Computed values

r2SCAN+U gives orthorhombic perovskite YGaO$_3$ (spin-restricted) a density of 6.25 g/cm³.

DFT-r2SCAN gives NiBeP (space group No. 62) a density of 4.70 g/cm³, an energy above competing phases of 287 meV/atom, a cohesive energy of 4.10 eV/atom and a states at Fermi level of 0.60 per eV per atom.

DFT-r2SCAN gives VCo9Al2 (space group P4/mmm) a density of 7.75 g/cm³.

DFT-r2SCAN predicts that SnPbGe$_{10}$S$_2$Se$_{10}$ (space group No. 8) has a density of 5.439 g/cm³, a mean distance to the nearest neighbour of 2.617 Å, a lattice constant a of 13.69 Å, a lattice constant b of 7.884 Å, a lattice constant c of 12.76 Å and a β of the conventional cell of 122.3 °.